First-principles data

Calculations on AgYTeS (0001) [R-3m] (top layer Ag, then Te, from the bulk band edges) with HSE06 yield a surface electron affinity (EA) of 2.75 eV. With HSE06, we obtain for BaSi6N8 (110) [Imm2] (top layer half a plane of Ba, then N, from the bulk band edges) a surface electron affinity (EA) of 0.26 eV.